Calculated properties

Crystal; Space group; Method; Result
Mg5In2; Ibam; r²SCAN; "single-crystal elastic constant C11 74.5 GPa; single-crystal elastic constant C12 29.7 GPa; single-crystal elastic constant C13 34.3 GPa; single-crystal elastic constant C22 68.7 GPa; single-crystal elastic constant C23 32.4 GPa; single-crystal elastic constant C33 67.7 GPa"
orthorhombic DyGeSn; #63; r²SCAN; "single-crystal elastic constant C44 43.4 GPa; single-crystal elastic constant C55 76.4 GPa; single-crystal elastic constant C66 51.0 GPa"